Computed values

Q: What does r2SCAN give for Y2FeCoGe2C (Cm)?
A: The mean Y Bader volume is 15.0 Å3, the mean Fe Bader volume is 13.2 Å3, the mean Co Bader volume is 13.7 Å3, the mean Ge Bader volume is 21.7 Å3 and the mean C Bader volume is 13.5 Å3.

Task: estimate the r²SCAN+rVV10 result for amorphous Si₀.₇₁Li₀.₂₉O₁.₅₆₅ (remark: a learned potential made the glass; this method failed its lab check; its conductivities tend to be low).
Answer: Allen-Feldman thermal conductivity at 100 K 0.476 W/(m·K), Allen-Feldman thermal conductivity at 150 K 0.678 W/(m·K), Allen-Feldman thermal conductivity at 200 K 0.822 W/(m·K), Allen-Feldman thermal conductivity at 250 K 0.926 W/(m·K), Allen-Feldman thermal conductivity at 400 K 1.11 W/(m·K) and Allen-Feldman thermal conductivity at 500 K 1.17 W/(m·K)

Q: What does N12-SX give for a tetragonal VCs₂OF₅(100) slab (I4mm, tetragonal) (d_slab = 12.4 Å)?
A: The E_vac − E_VBM is 9.1 eV.

Q: What does r²SCAN with HSE06 band edges give for C on the O site (CO) in tetragonal MgCu₂O₄ (I4₁/a, tetragonal) (equilibrated with the crystal's decomposition phases) (remark: further charges may be stable)?
A: The formation energy (E_F = E_g/2) is 7.40 eV.

Task: estimate the r²SCAN+rVV10 result for amorphous SiLaOxNy (Si:La = 67:33, O:N = 45:55) (remark: a learned potential made the glass).
Answer: mass density (ρ) 4.34 g/cm^3

Task: estimate the r²SCAN+rVV10 result for Pmmn TaNi₃(001) on P6₃/mmc Co(0001).
Answer: work per unit area to separate the interface into two free surfaces 4.66 J/m2, shortest nearest-neighbor distance across the interface 2.38 angstrom and CPD -0.09 eV

Q: What does HSE06 + SOC give for holes in α-Bi₂Se₃?
A: The Seebeck coefficient α for a doping density of 1e+18/cm³ at 300 K is 225 μV K⁻¹, the Seebeck coefficient α for a doping density of 1e+19/cm³ at 300 K is 139 μV K⁻¹ and the Seebeck coefficient α for a doping density of 1e+20/cm³ at 300 K is 122 μV K⁻¹.

Task: estimate the r²SCAN+rVV10 result for P6₃/mcm Sc₅Si₃(10-10) on R-3m AgScO₂(0001) (remark: this method failed a lab check: work of separation).
Answer: work per unit area to separate the interface into two free surfaces 3.07 J/m2

Q: What does r2SCAN give for BaV2SiO8 (C2/m)?
A: The density-of-states mass of conduction electrons is 4.0 m0, the effective conduction band density of states (300 K) is 2e+20 cm^-3, the CB1–CB2 separation is 0.14 eV, the effective mass of a hole (m*_h) is 2.7 m0, the DOS effective mass m*_DOS (holes) is 4.0 m0 and the effective density of states for holes at T = 300 K is 2e+20 cm^-3.

Task: estimate the r2SCAN result for trigonal Ga₃CuGd₂ (P3m1, trigonal).
Answer: mean Bader charge on gadolinium atoms 1.46 e, mean Bader charge on copper atoms -0.74 e and mean Bader charge on gallium atoms -0.73 e

Task: estimate the r²SCAN+rVV10 result for tetragonal HfRa₂Se₄ (I4/mmm, tetragonal).
Answer: effective mass of electrons in the (001) plane 0.17 m0

Task: estimate the MACE-MPA-0 (machine-learned potential) result for tetragonal Fe₂NbTiTa₄ (P4/mmm, tetragonal).
Answer: ΔE_f -0.1 eV/atom

Q: What does r²SCAN+rVV10 give for C17H17NO5 (P-1)?
A: The mean Bader charge on carbon atoms is 0.36 e, the mean Bader charge on hydrogen atoms is 0.07 e, the mean Bader charge on oxygen atoms is -1.20 e and the mean Bader charge on nitrogen atoms is -1.29 e.

Task: estimate the r2SCAN result for monoclinic Ga₅Zn₂Mg₄ (P2/m, monoclinic).
Answer: Zn 3d contribution to N(E_F) in states per eV per Zn atom 0.008, Ga 4s contribution to N(E_F) in states per eV per Ga atom 0.096 and Ga 4p contribution to N(E_F) in states per eV per Ga atom 0.39

Q: What does r2SCAN give for tetragonal Zn₃MoHf₄ (P4/mmm, tetragonal)?
A: The g(E_F) is 0.50 per eV per atom.

Q: What does r2SCAN give for trigonal Al₃La₉O₂ (P-3m1, trigonal)?
A: The electron population outside the atomic regions per formula unit is 0.39.

Q: What does r²SCAN+rVV10 give for Rb2CeCuCl8 (P-1)?
A: The minimum Cu–Cl interatomic distance is 2.21 angstrom, the minimum Ce–Cl interatomic distance is 2.59 angstrom and the minimum Rb–Cl interatomic distance is 3.20 angstrom.

Task: estimate the r²SCAN+rVV10 result for P2₁3 PdGa(100) on Cmcm InI(010).
Answer: shortest nearest-neighbor distance across the interface 2.62 angstrom and interface dipole 0.68 eV

Q: What does r2SCAN give for orthorhombic Ga₂AlCd₃Ir₆ (Cmmm, orthorhombic)?
A: The calculated density is 15.19 g/cm^3, the average nearest-neighbor distance is 2.638 angstrom, the cell parameter a is 4.285 angstrom, the b lattice parameter is 12.85 angstrom, the unit cell dimension c is 6.582 angstrom and the average nearest-neighbor distance around Al (CN = 8) is 2.580 angstrom.

Q: What does r²SCAN+rVV10 with HSE06 band edges give for antisite In on the Sb sublattice (InSb) in orthorhombic InSbS₃ (Pnma, orthorhombic)?
A: The spectral width of the emission at T = 300 K (h⁺ capture, initial q = -1) is 0.42 eV.

Task: estimate the r²SCAN+U result for orthorhombic V₃O₇ (Pbca, orthorhombic).
Answer: computed band gap 0.7 eV

Q: What does HSE06 give for orthorhombic Ag₂O₃ (Fdd2, orthorhombic)?
A: The κ_L along the highest-κ_L direction (BTE, HSE06, 300 K) is 42.55 W/(m·K) and the HSE06 gain in phonon thermal conductivity at 300 K on removing isotope scattering is 2.2 %.

Task: estimate the r²SCAN+rVV10 result for monoclinic USrBr₆ (C2/c, monoclinic).
Answer: ΔE to next VB (same spin) 0.00 eV and energy offset to the valence-band maximum of the other spin channel 1.36 eV

Q: What does r²SCAN+U give for tetragonal MoTaMnO₆ (P4₂nm, tetragonal) (600 K)?
A: The frequency at 50% cumulative lattice thermal conductivity for 100 nm grains is 87 cm-1 and the frequency at 90% cumulative lattice thermal conductivity for 100 nm grains is 263 cm-1.

Task: estimate the HSE06 + SOC result for electron transport in triclinic TeO₂ (P-1, triclinic).
Answer: peak τ-scaled power factor σS²/τ at 300 K 18 ×10¹⁰ W/(m K² s), peak τ-scaled power factor σS²/τ at 600 K 31 ×10¹⁰ W/(m K² s) and peak τ-scaled power factor σS²/τ at 900 K 37 ×10¹⁰ W/(m K² s)

Task: estimate the PBEsol result for cubic GaRh₃ (Fm-3m, cubic).
Answer: net spin moment 0.3 Bohr magnetons per atom

Task: estimate the G₀W₀@r²SCAN result for trigonal Al₃Pt₂ (P-3m1, trigonal).
Answer: inelastic lifetime τ of 2 eV electrons in the G0W0 approximation 16.3 fs, hot-electron inelastic mean free path at 2 eV calculated with G0W0 13.1 nm, hot-electron inelastic mean free path at 5 eV calculated with G0W0 3.44 nm, inelastic lifetime τ of 2 eV holes in the G0W0 approximation 11.5 fs and hole IMFP at 2 eV (G0W0) 7.4 nm

Q: What does r2SCAN give for Mg2AgZn3 (R-3m)?
A: The width of the hyperbolic region is 0.00 eV and the average interband contribution to Im(ε) in the 800–2500 nm range is 51.

Task: estimate the HSE06 result for the (0001) surface of BiSb3Te6 (R3m) (ending in Te over Bi, from the bulk band edges).
Answer: E_vac − E_VBM 5.0 eV

Q: What does HSE06 give for triclinic RbPoS₃ (P-1, triclinic)?
A: The computed band gap is 1.6 eV.

Q: What does r2SCAN give for orthorhombic Zn₂CuMgSr₂ (Ibam, orthorhombic)?
A: The ΔE_f is -0.1 eV/atom.

Task: estimate the r2SCAN result for monoclinic SnScCuSe₃ (P2₁/m, monoclinic).
Answer: effective hole mass parallel to b 0.70 m0, hole effective mass at 11 degrees from the crystallographic a direction 3.2 m0 and effective mass of holes at 11° to the ab-plane normal 3.6 m0